MgRh4Zn2In in P4/mmm was studied in r2SCAN, where its formation energy relative to the convex hull equals 35 meV per atom, its cohesive energy equals 4.09 eV per atom, its electronic density of states at the Fermi level N(E_F) equals 0.39 per eV per atom, its band-structure Sommerfeld coefficient γ_band equals 7.28 mJ/(mol K²) and its volumetric mass density equals 9.80 g/cm³. Within PBEsol+DMFT, CrHfC2 in I4_1/amd is found to have an electronic specific-heat coefficient γ of 21.600 mJ/(mol K²). Within r2SCAN, D023 titanium trialuminide (TiAl3) in I4/mmm is found to have a formation energy relative to the convex hull of 0.0 meV per atom, a cohesive energy of 4.31 eV per atom, an electronic density of states at the Fermi level N(E_F) of 0.32 per eV per atom, a band-structure Sommerfeld coefficient γ_band of 3.00 mJ/(mol K²) and a volumetric mass density of 3.44 g/cm³. In the lab, TiAl3 (D0_22, I4/mmm) shows a density of 3.369 g/cm³. Mn2Co4Zn3 in P-3m1 was studied in r2SCAN, where its formation energy relative to the convex hull equals 90 meV per atom, its cohesive energy equals 3.34 eV per atom, its electronic density of states at the Fermi level N(E_F) equals 0.83 per eV per atom, its band-structure Sommerfeld coefficient γ_band equals 17.73 mJ/(mol K²) and its volumetric mass density equals 8.32 g/cm³. In4GeS3 in I4/mmm was studied in r2SCAN, where its heat capacity at constant volume (50 K) equals 84.0 J/(mol K), its heat capacity at constant volume (100 K) equals 150.4 J/(mol K), its heat capacity at constant volume (200 K) equals 184.8 J/(mol K), its heat capacity at constant volume (298 K) equals 192.8 J/(mol K), its heat capacity at constant volume (600 K) equals 197.6 J/(mol K) and its heat capacity at constant volume (1000 K) equals 199.2 J/(mol K). Within r2SCAN+U, Mn3SiS2F6 in C2 is found to have a heat capacity at constant volume (50 K) of 54 J/(mol K), a heat capacity at constant volume (100 K) of 121 J/(mol K), a heat capacity at constant volume (200 K) of 204 J/(mol K), a heat capacity at constant volume (298 K) of 244 J/(mol K), a heat capacity at constant volume (600 K) of 282 J/(mol K) and a heat capacity at constant volume (1000 K) of 293 J/(mol K). CoSn4 in Fdd2 was studied in r2SCAN, where its formation energy relative to the convex hull equals 165 meV per atom, its cohesive energy equals 3.39 eV per atom, its electronic density of states at the Fermi level N(E_F) equals 0.49 per eV per atom, its band-structure Sommerfeld coefficient γ_band equals 5.80 mJ/(mol K²), its volumetric mass density equals 7.42 g/cm³ and its formation energy E_f calculated with spin–orbit coupling (SOC) equals 0.167 eV per atom. Within r2SCAN, NbNi15Si4 in P4/mmm is found to have a formation energy relative to the convex hull of 12 meV per atom, a cohesive energy of 5.14 eV per atom, an electronic density of states at the Fermi level N(E_F) of 0.21 per eV per atom, a band-structure Sommerfeld coefficient γ_band of 9.8 mJ/(mol K²) and a volumetric mass density of 8.40 g/cm³. ZrNb3S6 in P6_322 was studied in r2SCAN, where its formation energy relative to the convex hull equals 7 meV per atom, its cohesive energy equals 5.74 eV per atom, its electronic density of states at the Fermi level N(E_F) equals 0.09 per eV per atom, its band-structure Sommerfeld coefficient γ_band equals 2.1 mJ/(mol K²) and its volumetric mass density equals 4.87 g/cm³. Within r2SCAN+rVV10, amorphous Si20Te80 (remark: a learned potential made the glass) is found to have a vibrational entropy S_vib at 300 K of 5.48 k_B per atom and an E_ZPE of 24.9 meV per atom. Y4IrIn3 in P4/mmm was studied in r2SCAN, where its formation energy relative to the convex hull equals 39 meV per atom, its cohesive energy equals 4.54 eV per atom, its electronic density of states at the Fermi level N(E_F) equals 0.47 per eV per atom, its band-structure Sommerfeld coefficient γ_band equals 8.80 mJ/(mol K²), its volumetric mass density equals 7.44 g/cm³ and its formation energy E_f calculated with spin–orbit coupling (SOC) equals -0.682 eV per atom. Pd6NiBi in P4/mmm (uniaxially strained by +2% along [001]) was studied in PBEsol+DMFT, where its electronic specific-heat coefficient γ equals 27.944 mJ/(mol K²). Co2SiO4 in Pnma was studied in r2SCAN+U, where its vibrational entropy S_vib at T = 50 K equals 4.9 J/(mol K), its vibrational entropy S_vib at T = 100 K equals 24.5 J/(mol K), its vibrational entropy S_vib at T = 200 K equals 74.2 J/(mol K), its vibrational entropy S_vib at T = 298 K equals 119.0 J/(mol K), its vibrational entropy S_vib at T = 600 K equals 218.4 J/(mol K) and its vibrational entropy S_vib at T = 1000 K equals 301.7 J/(mol K). Measurements on it find a standard entropy of 142.6 J/(mol K) (olivine, 298 K). Within r2SCAN, CoSn3 is found to have a volume change on formation from the elements of -11.6 %, a formation energy (E_form) of -1.168 kJ/mol and a ΔE vs. competing phases of 1.16 kJ/mol. amorphous Ge35As5Se60 was studied in r2SCAN+rVV10 (remark: a learned potential made the glass), where its vibrational entropy S_vib at 300 K equals 4.76 k_B per atom and its E_ZPE equals 28.1 meV per atom. Within r2SCAN, YAgGa2 in Pnma is found to have a formation energy relative to the convex hull of 20 meV per atom, a cohesive energy of 3.73 eV per atom, an electronic density of states at the Fermi level N(E_F) of 0.09 per eV per atom, a band-structure Sommerfeld coefficient γ_band of 0.88 mJ/(mol K²) and a volumetric mass density of 7.31 g/cm³. Within PBEsol+DMFT, YRu2Ga2B in P4/mmm is found to have an electronic specific-heat coefficient γ of 4.710 mJ/(mol K²). Within r2SCAN, RuSeS in P213 is found to have a heat capacity at constant volume (50 K) of 7.2 J/(mol K), a heat capacity at constant volume (100 K) of 30.0 J/(mol K), a heat capacity at constant volume (200 K) of 56.7 J/(mol K), a heat capacity at constant volume (298 K) of 65.7 J/(mol K), a heat capacity at constant volume (600 K) of 72.3 J/(mol K) and a heat capacity at constant volume (1000 K) of 73.8 J/(mol K). Heusler TiCu2In was studied in PBEsol, where its frequency of the lowest Γ-point optical mode (negative values denote imaginary frequencies) equals 137.5 cm^-1, its linear CTE α_avg (300 K) equals 13.13 ×10⁻⁶ K⁻¹, its Grüneisen parameter at 300 K equals 1.959, its heat capacity at 300 K under constant pressure equals 98.32 J/(mol K) and its third-law entropy at 298.15 K equals 142.08 J/(mol K). Within PBEsol, TaNbNi2 in P4/mmm is found to have a frequency of the lowest Γ-point optical mode (negative values denote imaginary frequencies) of 115.5 cm^-1, a linear CTE α_avg (300 K) of 9.178 ×10⁻⁶ K⁻¹, a Grüneisen parameter at 300 K of 2.050, a heat capacity at 300 K under constant pressure of 98.80 J/(mol K) and a third-law entropy at 298.15 K of 137.40 J/(mol K). A slab model of the (001) surface of Nb2Cu (ca. 9 Å thick, outermost niobium exchanged for zirconium) was studied in PBEsol+DMFT, where its electronic specific-heat coefficient γ equals 7.272 mJ/(mol K²). Within r2SCAN+rVV10, CsTlI4 in P2_1/c is found to have a heat capacity at constant volume (50 K) of 112.8 J/(mol K), a heat capacity at constant volume (100 K) of 136.2 J/(mol K), a heat capacity at constant volume (200 K) of 145.8 J/(mol K), a heat capacity at constant volume (298 K) of 148.2 J/(mol K), a heat capacity at constant volume (600 K) of 149.4 J/(mol K) and a heat capacity at constant volume (1000 K) of 149.4 J/(mol K). Y2Ir4GaSi3 in P-4m2 was studied in r2SCAN, where its formation energy relative to the convex hull equals 9 meV per atom, its cohesive energy equals 6.44 eV per atom, its electronic density of states at the Fermi level N(E_F) equals 0.54 per eV per atom, its band-structure Sommerfeld coefficient γ_band equals 12.7 mJ/(mol K²), its volumetric mass density equals 10.86 g/cm³ and its formation energy E_f calculated with spin–orbit coupling (SOC) equals -1.072 eV per atom. Within PBEsol+DMFT, a slab model of the (101) surface of Pt4Au (~10 Å thick ({531} of the parent cubic lattice), outermost Pt replaced by Ni) is found to have an electronic specific-heat coefficient γ of 20.690 mJ/(mol K²).